{"compound": "cubic Cu4 Pt1 Zr1", "space_group": "F4̄3m, cubic", "method": "r2SCAN", "resistivity rise at 300 K [% per K]": 0.36, "resistivity at 77 K [μΩ cm]": 3.6, "resistivity of 8nm wire along best of three axes at 300 K [μΩ cm]": 55, "current weighted mean free path at 300 K [nm]": 16, "Drude lifetime at 300 K [fs]": 34, "electronic thermal conductivity by Wiedemann Franz at 300 K [W/(m K)]": 35}